{"compound": "TiNb2VN4", "space_group": "Pmm2", "method": "GGA-PBEsol", "unit cell volume (8 atoms) [Å³]": 77.26}
{"compound": "CaRu2Zn2B", "space_group": "P4/mmm", "method": "PET-OMat-S (machine-learned potential)", "unit cell volume [Å³]": 97.08, "number of atoms in the cell": 6, "volume per atom [Å³]": 16.18}
{"compound": "BaY2S2F4", "space_group": "I4mm", "method": "optB86b-vdW", "unit cell volume (Z = 2) [Å³]": 317.0, "volume per atom [Å³]": 17.61}
{"compound": "Ti2InN", "space_group": "R-3m", "method": "r2SCAN+rVV10", "unit cell volume (hexagonal axes) [Å³]": 170.5, "number of formula units Z": 3}
{"compound": "W2N", "space_group": "I41/amd", "method": "GGA-PBEsol", "unit cell volume (Z = 4) [Å³]": 143.3}
{"compound": "BaAl2PtAu", "space_group": "I4mm", "method": "r2SCAN+SOC", "unit cell volume [Å³]": 223.4, "number of formula units Z": 2}
{"compound": "AgInTe2", "space_group": "P-4m2", "method": "r²SCAN", "unit cell volume [Å³]": 136.1, "number of atoms in the cell": 4, "volume per atom [Å³]": 34.03}
{"compound": "Cu2ZnGeTeSe3", "space_group": "P1", "method": "PET-MAD-S 1.6 (machine-learned potential)", "unit cell volume (8 atoms) [Å³]": 185.0}
{"compound": "C18H12N2Se2", "space_group": "P-1", "method": "rVV10", "unit cell volume (34 atoms) [Å³]": 360.5}
{"compound": "TaAgCu2", "space_group": "I4/mmm", "method": "EAM (force field)", "unit cell volume (Z = 2) [Å³]": 116.9}
{"compound": "Mn3Si", "space_group": "Fm-3m", "method": "r²SCAN", "remark": "doubtful", "unit cell volume (Z = 4) [Å³]": 173.0}
{"compound": "BeAl", "space_group": "Pm-3m", "method": "DFT-LDA", "unit cell volume (Z = 1) [Å³]": 23.71, "volume per atom [Å³]": 11.85}
{"compound": "BaRuP", "space_group": "P4/nmm", "method": "HISS", "unit cell volume (6 atoms) [Å³]": 162.3}
{"compound": "Yb2PdAuSb2", "space_group": "P-4m2", "method": "GGA-PBEsol", "unit cell volume [Å³]": 142.9, "number of atoms in the cell": 6, "volume per atom [Å³]": 23.82}
{"compound": "La2BiNiO6", "space_group": "P21/c", "method": "r2SCAN+U", "unit cell volume [Å³]": 279.2, "number of atoms in the cell": 20}
{"compound": "ordered Hf0.5Ti0.5Ge", "space_group": "P4/mmm", "method": "DFT-LDA", "unit cell volume (4 atoms) [Å³]": 70.99}
{"compound": "Ca2PdO4", "space_group": "Cmmm", "method": "SCAN+rVV10", "unit cell volume (Z = 2) [Å³]": 198.6, "volume per atom [Å³]": 14.19}
{"compound": "ZrVP", "space_group": "Pnma", "method": "GGA-PBEsol", "unit cell volume (Z = 4) [Å³]": 178.7, "volume per atom [Å³]": 14.89}
{"compound": "MoReS4", "space_group": "Cm", "method": "PBE+D3(BJ)", "unit cell volume [Å³]": 204.6, "number of atoms in the cell": 12}
{"compound": "MgSn2GeO4", "space_group": "I4mm", "method": "optB88-vdW", "unit cell volume (16 atoms) [Å³]": 272.8}
{"compound": "ZrNbC2", "space_group": "R-3m", "method": "GGA-PBEsol", "unit cell volume (hexagonal axes) [Å³]": 283.7, "number of atoms in the cell": 24}
{"compound": "Ca2Ta2O7", "space_group": "Fd-3m", "method": "MS0", "unit cell volume (Z = 8) [Å³]": 1144}
{"compound": "CoTi15S32", "space_group": "R3m", "method": "r²SCAN", "unit cell volume (hexagonal axes) [Å³]": 2798, "number of formula units Z": 3}
{"compound": "Sr5Zn6", "space_group": "Cmmm", "method": "r²SCAN", "unit cell volume [Å³]": 653.4, "number of formula units Z": 2}